Simulation summary

When farringtonite Mg3(PO4)2 (space group #14) (T = 600 K) is calculated with DFT (r2SCAN), the phononic part of the thermal conductivity for heat flow along the crystallographic a axis is 4.7 W m-1 K-1, the phonon thermal conductivity along b is 3.0 W m-1 K-1 and the κL along c is 4.3 W m-1 K-1.
We ran r2SCAN+rVV10 on YH2Br (space group #164) (T = 600 K) and found that its phononic part of the thermal conductivity for heat flow along the crystallographic a axis is 5.7 W m-1 K-1, its phonon thermal conductivity along b is 5.7 W m-1 K-1 and its κL along c is 0.93 W m-1 K-1.
When the thallium terbium telluride TlTbTe2 (space group #166) (T = 300 K) is calculated with r2SCAN+rVV10, the phononic part of the thermal conductivity for heat flow along the crystallographic a axis is 1.4 W m-1 K-1, the phonon thermal conductivity along b is 1.4 W m-1 K-1 and the κL along c is 1.2 W m-1 K-1.
When Cu2BeSiTe4 (space group #121) (T = 600 K) is calculated with r2SCAN+rVV10, the phononic part of the thermal conductivity is 6.3 W m-1 K-1, the lattice thermal conductivity κ_pure of isotopically pure material is 6.4 W m-1 K-1, the phonon thermal conductivity for a grain size of 100 nm is 3.5 W m-1 K-1, the lattice thermal diffusivity αL is 3.9 mm²/s, the volumetric specific heat at constant volume is 1.64 MJ/(m³ K) and the heat-capacity-weighted anharmonic phonon linewidth as a percentage of frequency is 2.6.
We ran DFT (r2SCAN) on the bismuth magnesium oxide Bi2Mg4O9 (space group #165) (T = 300 K) and found that its phononic part of the thermal conductivity for heat flow along the crystallographic a axis is 7.5 W m-1 K-1, its phonon thermal conductivity along b is 7.5 W m-1 K-1 and its κL along c is 9.1 W m-1 K-1.
When Cu2InGaS4 (space group I-42m) (at 600 K) is calculated with DFT (r2SCAN), the phononic part of the thermal conductivity for heat flow along the crystallographic a axis is 3.8 W m-1 K-1, the phonon thermal conductivity along b is 3.8 W m-1 K-1 and the κL along c is 3.1 W m-1 K-1.
We ran DFT (r2SCAN) on CaSnV2O8 (space group C2/m) (at 300 K) and found that its phononic part of the thermal conductivity is 4.7 W m-1 K-1, its lattice thermal conductivity κ_pure of isotopically pure material is 4.7 W m-1 K-1, its phonon thermal conductivity for a grain size of 100 nm is 3.4 W m-1 K-1, its lattice thermal diffusivity αL is 2.2 mm²/s, its volumetric specific heat at constant volume is 2.14 MJ/(m³ K) and its heat-capacity-weighted anharmonic phonon linewidth as a percentage of frequency is 2.2.
We ran DFT (r2SCAN) on the calcium vanadium nitride Ca2VN3 (space group #15) (T = 600 K) and found that its phononic part of the thermal conductivity is 2.1 W m-1 K-1, its lattice thermal conductivity κ_pure of isotopically pure material is 2.1 W m-1 K-1, its phonon thermal conductivity for a grain size of 100 nm is 1.9 W m-1 K-1, its lattice thermal diffusivity αL is 0.76 mm²/s, its volumetric specific heat at constant volume is 2.73 MJ/(m³ K) and its heat-capacity-weighted anharmonic phonon linewidth as a percentage of frequency is 4.9.
We ran r2SCAN+rVV10 on Ba2Ag2SbP (space group #187) (T = 600 K) (remark: These force constants put the top of the spectrum at 240 cm⁻¹, where frozen waves give 228, so the fit is doubtful) and found that its phononic part of the thermal conductivity is 0.89 W m-1 K-1, its lattice thermal conductivity κ_pure of isotopically pure material is 0.89 W m-1 K-1, its phonon thermal conductivity for a grain size of 100 nm is 0.77 W m-1 K-1, its lattice thermal diffusivity αL is 0.62 mm²/s, its volumetric specific heat at constant volume is 1.44 MJ/(m³ K) and its heat-capacity-weighted anharmonic phonon linewidth as a percentage of frequency is 5.2.
When the palladium chromium titanium oxide PdCrTiO6 (space group #102) (T = 600 K) is calculated with DFT (r2SCAN), the phononic part of the thermal conductivity is 3.1 W m-1 K-1, the lattice thermal conductivity κ_pure of isotopically pure material is 3.1 W m-1 K-1, the phonon thermal conductivity for a grain size of 100 nm is 2.8 W m-1 K-1, the lattice thermal diffusivity αL is 0.83 mm²/s, the volumetric specific heat at constant volume is 3.74 MJ/(m³ K) and the heat-capacity-weighted anharmonic phonon linewidth as a percentage of frequency is 6.7.
We ran DFT (r2SCAN) on spinel HgAl2Se4 (T = 300 K) and found that its phononic part of the thermal conductivity is 2.5 W m-1 K-1, its lattice thermal conductivity κ_pure of isotopically pure material is 2.5 W m-1 K-1, its phonon thermal conductivity for a grain size of 100 nm is 1.7 W m-1 K-1, its lattice thermal diffusivity αL is 1.5 mm²/s, its volumetric specific heat at constant volume is 1.68 MJ/(m³ K) and its heat-capacity-weighted anharmonic phonon linewidth as a percentage of frequency is 3.6.
When the lanthanum titanium oxide La2Ti2O7 (space group #12) (T = 600 K) is calculated with DFT (r2SCAN), the phononic part of the thermal conductivity for heat flow along the crystallographic a axis is 2.9 W m-1 K-1, the phonon thermal conductivity along b is 1.5 W m-1 K-1 and the κL along c is 1.9 W m-1 K-1.
We ran DFT (r2SCAN) on the scandium titanium oxide Sc2TiO5 (space group #63) (T = 600 K) and found that its phononic part of the thermal conductivity is 4.6 W m-1 K-1, its lattice thermal conductivity κ_pure of isotopically pure material is 4.6 W m-1 K-1, its phonon thermal conductivity for a grain size of 100 nm is 3.7 W m-1 K-1, its lattice thermal diffusivity αL is 1.5 mm²/s, its volumetric specific heat at constant volume is 3.05 MJ/(m³ K) and its heat-capacity-weighted anharmonic phonon linewidth as a percentage of frequency is 5.8.
We ran DFT (r2SCAN) on β-OsP4 (space group #2) (T = 300 K) and found that its phononic part of the thermal conductivity is 27 W m-1 K-1, its lattice thermal conductivity κ_pure of isotopically pure material is 27 W m-1 K-1, its phonon thermal conductivity for a grain size of 100 nm is 9.9 W m-1 K-1, its lattice thermal diffusivity αL is 13 mm²/s, its volumetric specific heat at constant volume is 2.13 MJ/(m³ K) and its heat-capacity-weighted anharmonic phonon linewidth as a percentage of frequency is 0.35.
We ran DFT (r2SCAN) on beta-LaSc3(BO3)4 (space group R32) (at 300 K) and found that its phononic part of the thermal conductivity is 2.8 W m-1 K-1, its lattice thermal conductivity κ_pure of isotopically pure material is 2.9 W m-1 K-1, its phonon thermal conductivity for a grain size of 100 nm is 2.7 W m-1 K-1, its lattice thermal diffusivity αL is 1.2 mm²/s, its volumetric specific heat at constant volume is 2.38 MJ/(m³ K) and its heat-capacity-weighted anharmonic phonon linewidth as a percentage of frequency is 2.6. In the lab, LaSc3(BO3)4 (phase not stated) shows a thermal conductivity of 3.52 W/(m K) (undoped host).
We ran DFT (r2SCAN) on β-Na2S2 (space group #194) (T = 300 K) and found that its phononic part of the thermal conductivity is 1.9 W m-1 K-1, its lattice thermal conductivity κ_pure of isotopically pure material is 1.9 W m-1 K-1, its phonon thermal conductivity for a grain size of 100 nm is 1.7 W m-1 K-1, its lattice thermal diffusivity αL is 1.1 mm²/s, its volumetric specific heat at constant volume is 1.75 MJ/(m³ K) and its heat-capacity-weighted anharmonic phonon linewidth as a percentage of frequency is 4.5.
We ran DFT (r2SCAN) on the magnesium zinc sulfide Mg3ZnS4 (space group #215) (T = 300 K) and found that its phononic part of the thermal conductivity is 18 W m-1 K-1, its lattice thermal conductivity κ_pure of isotopically pure material is 19 W m-1 K-1, its phonon thermal conductivity for a grain size of 100 nm is 9.3 W m-1 K-1, its lattice thermal diffusivity αL is 11 mm²/s, its volumetric specific heat at constant volume is 1.67 MJ/(m³ K) and its heat-capacity-weighted anharmonic phonon linewidth as a percentage of frequency is 0.78.
We ran DFT (r2SCAN) on the copper indium aluminum selenide Cu2InAlSe4 (space group #82) (T = 300 K) and found that its phononic part of the thermal conductivity is 5.1 W m-1 K-1, its lattice thermal conductivity κ_pure of isotopically pure material is 5.1 W m-1 K-1, its phonon thermal conductivity for a grain size of 100 nm is 2.1 W m-1 K-1, its lattice thermal diffusivity αL is 3.0 mm²/s, its volumetric specific heat at constant volume is 1.69 MJ/(m³ K) and its heat-capacity-weighted anharmonic phonon linewidth as a percentage of frequency is 2.4.
When the magnesium zinc fluoride MgZnF4 (space group #30) (T = 600 K) is calculated with DFT (r2SCAN), the phononic part of the thermal conductivity for heat flow along the crystallographic a axis is 3.4 W m-1 K-1, the phonon thermal conductivity along b is 3.1 W m-1 K-1 and the κL along c is 3.5 W m-1 K-1.
When GeSi (space group #12) (T = 300 K) is calculated with DFT (r2SCAN), the phononic part of the thermal conductivity for heat flow along the crystallographic a axis is 36 W m-1 K-1, the phonon thermal conductivity along b is 58 W m-1 K-1 and the κL along c is 42 W m-1 K-1.
When the strontium holmium sulfide SrHo2S4 (space group #62) (T = 300 K) is calculated with DFT (r2SCAN), the phononic part of the thermal conductivity for heat flow along the crystallographic a axis is 1.5 W m-1 K-1, the phonon thermal conductivity along b is 3.9 W m-1 K-1 and the κL along c is 2.0 W m-1 K-1.
When CuMoO4 (space group P-1) (at 600 K) is calculated with DFT (r2SCAN), the phononic part of the thermal conductivity for heat flow along the crystallographic a axis is 1.9 W m-1 K-1, the phonon thermal conductivity along b is 3.3 W m-1 K-1 and the κL along c is 2.6 W m-1 K-1.
When Ag2AlBO4 (space group I-4) (at 300 K) is calculated with DFT (r2SCAN), the phononic part of the thermal conductivity for heat flow along the crystallographic a axis is 2.9 W m-1 K-1, the phonon thermal conductivity along b is 2.9 W m-1 K-1 and the κL along c is 2.5 W m-1 K-1.
When BiRuSe (space group P21/c) (at 600 K) is calculated with DFT (r2SCAN), the phononic part of the thermal conductivity is 5.5 W m-1 K-1, the lattice thermal conductivity κ_pure of isotopically pure material is 5.5 W m-1 K-1, the phonon thermal conductivity for a grain size of 100 nm is 3.2 W m-1 K-1, the lattice thermal diffusivity αL is 2.9 mm²/s, the volumetric specific heat at constant volume is 1.92 MJ/(m³ K) and the heat-capacity-weighted anharmonic phonon linewidth as a percentage of frequency is 0.97.